Calculated properties

Formula, Space group, Case, Method, Remark, Result
2H-MoS2, P63/mmc, -, r2SCAN+D4, -, interlayer sliding barrier 2.20 meV/Å²; energy barrier for interlayer sliding at the more resistant gap if two exist 2.20 meV/Å²
Au7Zn, Fm-3m, -, r2SCAN, -, elastic stiffness constant C11 162 GPa; elastic stiffness constant C12 142 GPa; elastic stiffness constant C44 21.3 GPa
Cr8W, I4/mmm, -, r2SCAN, -, shortest Cr–Cr bond length 2.56 angstrom; shortest W–Cr distance 2.59 angstrom
I-42d ZnSiAs2(110) on I-42d ZnGeAs2(110), -, -, HSE06, not checked against measurements, valence-band offset (film minus the substrate) -0.24 eV; conduction-band offset (film minus the substrate) 0.41 eV
platinum disulfide (PtS2), R-3m, -, r2SCAN+rVV10, -, ab-plane effective electron mass 0.47 m0; effective mass of electrons along the crystallographic c axis 0.61 m0
Zn2GeAs4, Pnma, "(001) surface, ending in 2 As over 2 Zn", r2SCAN, -, isotropic surface stress f (tensile positive) 0.5 N/m
BaMg(CO3)2, R-3c, self-trapped electron, r2SCAN, -, self-trapping energy 1.67 eV; energy level below the conduction band minimum 4.34 eV; distortion energy E_dist 2.67 eV; migration barrier 1.03 eV
Tl3PaSn2S6, C2/m, 119Sn Mössbauer spectrum, r2SCAN+rVV10, -, "δ_IS (Sn, rel. to CaSnO3 or SnO2) 3.91 mm/s; Sn quadrupole splitting 0.05 mm/s; V_zz(Sn) -0.55 ×10²¹ V/m²; η_Q(Sn) 0.02"
NbVGe4, C2/m, -, r2SCAN, -, DOS(E_F) 0.35 per eV per atom
"cubic ScAl3 (110)/tetragonal GeO2 (110) junction, lattice match 2", -, -, r2SCAN+rVV10, this method failed a lab check: work of separation, work per unit area to separate the interface into two free surfaces 1.96 J m-2
SrNi2Ge, R-3m, -, rev-vdW-DF2, doubtful: it includes the strain energy of another functional's geometry, ΔE_f -0.4 eV/atom
SrHfO3, R-3, -, PBEsol, -, "lowest zone-center optical phonon frequency (negative if imaginary) 114.0 cm⁻¹; orientationally averaged electronic relative permittivity ε_r,∞ 3.940; static refractive index n(0) averaged over directions 1.985; signed birefringence (n_ε − n_ω) -0.098"